Formula, Space group, Case, Functional, net magnetic moment μ [μB/atom]
rhombohedral Eu2Mn6Co8Ga3, #166, -, PBE+U, 0.82
NiPdTeO6, P42nm, -, r²SCAN+U, 0.00
zinc-blende mercury selenide, -, -, r²SCAN+rVV10, 0.00
KGdFeO3, Cmcm, -, r²SCAN+U, 0.50
monoclinic Ti3TaC, #12, -, r2SCAN, 0.00
rhombohedral PbNiF6, #148, -, r²SCAN+U, 0.00
rhombohedral FrOsF6, #166, +2% biaxial strain in the (10-10) plane, LDA, 0.38
monoclinic Al2SeS2, #9, -, r²SCAN+rVV10, 0.00
orthorhombic PbZn2Pt2O8, #58, -, r2SCAN, 0.00
hexagonal Sc5Sb3, #193, -, r2SCAN, 0.17
CuPtF6, P-1, -, r2SCAN, 0.12
orthorhombic CaMg5Bi3, #38, -, r2SCAN, 0.00
trigonal Sr2CoZnO2Te2, #156, -, r2SCAN, 0.37
triclinic HgAsF4, #2, -, r2SCAN, 0.00
triclinic Rb2Ni(H2P2O7)2·2H2O, #2, -, r²SCAN+U, 0.06
rhombohedral KBa3RhO6, #167, -, r2SCAN, 0.18